Compound, Symmetry, Functional, Remark, Result
monoclinic copper germanium sulfide, #9, r²SCAN, -, unit cell volume 438.6 Å³; number of atoms in the cell 24
Ga₂Al₂N₃As, #35, r²SCAN, -, unit-cell volume (Z = 2) 214.5 Å³
YOBr (yttrium oxybromide), #129, PET-OMAD-S+D3(BJ) (machine-learned potential), doubtful: it relaxed to a cell whose proportions differ from the given one's by over 8%, volume of the unit cell (6 atoms) 110.6 Å³
SiSn, F-43m, MACE-MPA-0 (machine-learned potential), -, volume of the conventional unit cell 218.3 Å³; number of formula units Z 4; volume per atom 27.29 Å³
PtNi2, Cmcm, WC, -, unit cell volume 145.6 Å³; number of atoms in the cell 12; volume per atom 12.14 Å³
ZnBe2Te3, Cc, r2SCAN+rVV10, -, conventional cell volume 1159 Å³; number of formula units Z 8
LiCa₂Rh₂, #71, r²SCAN, -, volume of the conventional unit cell (10 atoms) 205.5 Å³
LaPtZnAl₂, #107, HSE, -, volume of the conventional unit cell (10 atoms) 200.5 Å³